DFT results

Calculations on BeGeAsP [I212121] with DFT (r2SCAN) yield a valence band edge slope dE_v/dT at room temperature with fixed lattice parameters of 0.11 meV/K, a shift of the valence band top due to zero-point vibrations in a fixed cell of 30 meV and a valence band edge shift at room temperature (fixed lattice) of 50 meV.
With DFT (r2SCAN), we obtain for α-tellurium dioxide a valence band edge slope dE_v/dT at room temperature with fixed lattice parameters of 0.41 meV/K, a shift of the valence band top due to zero-point vibrations in a fixed cell of 230 meV and a valence band edge shift at room temperature (fixed lattice) of 307 meV.